MnNiPdGa (F$\bar{4}$3m); r2SCAN; local magnetic moment on Mn 3.90 Bohr magnetons; local magnetic moment on Ni 0.47 Bohr magnetons; local magnetic moment on Pd 0.19 Bohr magnetons; local magnetic moment on Ga -0.03 Bohr magnetons
TaNi$_{14}$Si (P4/mmm); r2SCAN; local magnetic moment on Ta -0.10 Bohr magnetons
Ag$_{2}$SnF$_{7}$ (C2/c); r2SCAN; local magnetic moment on Ag 0.33 Bohr magnetons
Ag2MgGaS4 (I-4); r2SCAN; local magnetic moment on S 0.06 Bohr magnetons